Calculated properties

| Formula | Space group | Theory | Unit cell volume (14 atoms) [Å³] |
|---|---|---|---|
| trigonal Co₄Cu₃Al₇ | P3m1, trigonal | PBE | 184.9 |